Simulation summary

With DFT (r2SCAN), we obtain for the (11-20) surface plane of rhombohedral Pt3Sc4Zn (#166) (top layer Pt3Sc4Zn, then Pt3Sc4Zn) a WF of 3.7 eV.
Calculations on the (111) surface of TiV2Tc2 (P4/mmm) with DFT (r2SCAN) yield a WF of 4.3 eV.
With DFT (r2SCAN), we obtain for the (001) surface plane of tetragonal Au2Ni2Pt3 (#139) a WF of 5.3 eV.
With DFT (PBEsol), we obtain for the (100) surface of TiCo (Pnma) (13.0 Å film) a WF of 3.4 eV.
With DFT (r2SCAN), we obtain for the (10-11) surface of Sc4Ru3Al (R-3m) (ending in Sc over Ru, Sc and Ru) a WF of 3.2 eV.
Calculations on the (321) surface plane of tetragonal BCo5Ge2 (#140) with DFT (r2SCAN) yield a WF of 4.6 eV.
With DFT (r2SCAN), we obtain for the (100) surface plane of A15 AuTa3 (top layer Ta, then Ta2Au) a WF of 3.9 eV.
Calculations on the (110) surface of TiNb2CN2 (I4/mmm) (8.7 Å film) with hybrid DFT (HSE06) yield a WF of 3.0 eV.
Calculations on the (20-23) surface plane of α-Tl with r2SCAN+rVV10 yield a WF of 3.7 eV. When Tl (P63/mmc) is measured, the work function is 3.8 eV (photoelectric).
Calculations on the (01-11) surface plane of trigonal SnTe2 (#164) with rev-vdW-DF2 yield a WF of 5.0 eV.
With DFT (r2SCAN), we obtain for the (010) surface plane of orthorhombic B6CuSi (#64) a WF of 5.2 eV.
With DFT (r2SCAN), we obtain for the (11-22) surface plane of hexagonal Cu2Mg (#194) a WF of 4.0 eV.
Calculations on the (001) surface of FeSeS (Pmn21) (ending in Se over Fe) with DFT (r2SCAN) yield a WF of 5.5 eV.
Calculations on the (100) surface of Mg2Y2Cu (Ibam) (12.7 Å film) with DFT-LDA yield a WF of 3.0 eV.
With DFT (r2SCAN), we obtain for the (10-10) surface plane of hexagonal Fe5Si3Zr (#176) a WF of 4.2 eV.
With DFT (r2SCAN), we obtain for the (001) surface of Sc2GeTe (P4/nmm) a WF of 3.8 eV.